First-principles data

compound & symmetry & functional & result \\
\hline
chalcopyrite ZnSiAs2 & I-42d & WC & unit cell volume 348.9 Å³; number of atoms in the cell 16 \\
TiSi$_{3}$O$_{8}$ & R$\bar{3}$m, #166 & PBEsol & unit cell volume (hexagonal axes) 1351 Å³; number of formula units Z 6 \\
TiH & P6$_{3}$/mmc, #194 & r2SCAN & unit cell volume (4 atoms) 37.04 Å³; volume per atom 9.260 Å³ \\
In$_{2}$ScN$_{3}$ & Cmc2$_{1}$, #36 & PBE & unit cell volume 373.7 Å³; number of atoms in the cell 24 \\
V$_{3}$PtB$_{4}$ & Pmmm, #47 & PBE & unit cell volume 76.16 Å³; number of formula units Z 1; volume per atom 9.520 Å³ \\
Rb$_{2}$PtP$_{2}$ & Cmcm, #63 & LDA & unit cell volume (20 atoms) 534.3 Å³; volume per atom 26.72 Å³ \\
Hg3Zn2TeSe4 & Imm2 & r2SCAN+rVV10 & unit cell volume (20 atoms) 541.2 Å³; volume per atom 27.06 Å³ \\
Sr$_{2}$Hf$_{3}$O$_{8}$ & C2/m, #12 & r2SCAN & unit cell volume (26 atoms) 394.0 Å³ \\
CdZnO2 & P3m1 & r2SCAN & unit cell volume (4 atoms) 55.65 Å³ \\
Au$_{2}$AgSn & P$\bar{6}$m2, #187 & PBEsol & unit cell volume (Z = 1) 84.57 Å³ \\
ThSnS$_{3}$ & P2$_{1}$/m, #11 & PBEsol & unit cell volume (10 atoms) 240.7 Å³; volume per atom 24.07 Å³ \\
MnP-type NiSi & Pnma & BLYP & unit cell volume 103.4 Å³; number of atoms in the cell 8 \\
HfZr$_{2}$VN$_{4}$ & P2/m, #10 & PET-OMat-S (machine-learned potential) & unit cell volume (8 atoms) 90.41 Å³; volume per atom 11.30 Å³ \\
Fe14CoGa & Cmmm & r2SCAN & unit cell volume (Z = 2) 377.0 Å³ \\
V$_{2}$HfMoO$_{8}$ & Cmm2, #35 & PBEsol & unit cell volume 255.8 Å³; number of atoms in the cell 24 \\
Ca4Au & Pm-3m & r2SCAN & unit cell volume 194.1 Å³; number of atoms in the cell 5 \\